## Pb6SnS7 in No. 166
PET-MAD-S 1.6 (machine-learned potential) results
lowest optical phonon at the zone centre (negative if imaginary): 16.86 cm⁻¹